First-principles data

r2SCAN gives Sr2BN2Br (R-3m, #166) a bromine electric field gradient (Vzz) of 2.92 ×10²¹ V/m², an EFG asymmetry parameter η at the Br site of 0.00, an absolute value of the nuclear quadrupole coupling constant of bromine of 21.8 MHz and a maximum bromine nuclear quadrupole resonance (NQR) frequency of 10.9 MHz.
PBEsol gives SrMo2Si2C (P4/mmm) a bulk resistivity at room temperature of 33.5 μΩ·cm.